Calculated properties

Compound, Symmetry, Case, Functional, Remark, Result
Rb2InPuBr6, P2_1/c, -, r2SCAN+U, -, energy above the convex hull 26 meV per atom; ρ 4.29 g/cm3
Mo6Co7(10-11) surface, R-3m, "top layer Mo, then Co", r²SCAN, -, outward relaxation of surface Mo atoms relative to the slab center -0.34 angstrom
Y4CuGe8, Pmm2, -, r²SCAN, "metallic, and in good metals electrons carry most of the heat", bulk/shear modulus ratio 1.57; longitudinal sound velocity 4.96 km/s; transverse speed of sound 2.91 km/s; average speed of sound 3.23 km/s; Debye temp. 351 K; lower limit of lattice thermal conductivity 0.80 W/mK
ZrTeS, P3m1, -, r2SCAN+rVV10, -, DOS at the Fermi level 0.044 per eV per atom
D022 NbAl3, I4/mmm, holes, HSE06 + SOC, -, "Seebeck coefficient (1e+18 cm⁻³ doping, 300 K) -6 uV/K; Seebeck coefficient (1e+19 cm⁻³ doping, 300 K) -6 uV/K; Seebeck coefficient (1e+20 cm⁻³ doping, 300 K) -4 uV/K; Seebeck coefficient (1e+21 cm⁻³ doping, 300 K) 35 uV/K"
RbSrSbS4, P2_1/m, -, r2SCAN+rVV10, -, energy above the convex hull 14 meV per atom; E_coh per atom 3.77 eV per atom; ρ 3.38 g/cm3; formation enthalpy with spin-orbit coupling -1.211 eV per atom
LaYSeS, R3m, -, r²SCAN, -, bulk modulus B 82 GPa
Rb3HgMn2Cl9, P-3m1, -, HSE, -, highest Mn on-site moment magnitude within atom-centered spheres 4.45 Bohr magnetons